Simulation summary

[r²SCAN] orthorhombic MnCo3 in Immm: interband ε2 (3 eV) = 15, interband ε2 (5 eV) = 6.7
[r²SCAN] orthorhombic ordered Cd0.5Zn0.5S in Pmn2_1: field gradient Vzz (Cd) = -2.55 ×10²¹ V/m², field gradient's asymmetry (Cd) = 0.02, field gradient Vzz (Zn) = -0.76 ×10²¹ V/m², field gradient's asymmetry (Zn) = 0.62, quadrupole coupling size (Zn) = 2.25 MHz, highest NQR line (Zn) = 0.634 MHz
[HSE06 under pressure (with r2SCAN's cells and pressures)] monoclinic Sr2CaMoO6 in P2_1/c: least direct HSE06 gap's slope with the logarithm of the volume = -1.79 eV
[r²SCAN] tetragonal ordered LiTaIrGa0.5Al0.5 in P-4m2: field gradient Vzz (Li) = 0.00 ×10²¹ V/m², field gradient Vzz (Ga) = 0.21 ×10²¹ V/m², field gradient's asymmetry (Ga) = 0.00, quadrupole coupling size (Ga) = 0.852 MHz, highest NQR line (Ga) = 0.426 MHz, field gradient Vzz (Al) = -0.062 ×10²¹ V/m²
[r²SCAN] FrLi3Cl4 in Cmcm: energy above hull = 25 meV/atom, density = 3.43 g/cm³, formation energy with spin-orbit coupling = -2.086 eV/atom
[r2SCAN+D4] NaSrAlH6 in F-43m: lowest optical phonon at the zone centre (negative if imaginary) = 128.7 cm⁻¹, mean electronic relative permittivity = 3.590, long-wavelength refractive index (mean over directions) = 1.895, birefringence (extraordinary less ordinary index) = 0.000
[r²SCAN] rhombohedral ScZrMnNi3 in R3m: permittivity at 633 nm (ε1) = -3.1, permittivity at 633 nm (ε2) = 22
[HSE06] rhombohedral RbNi2S3 in R-3m: theoretical band gap = 1.4 eV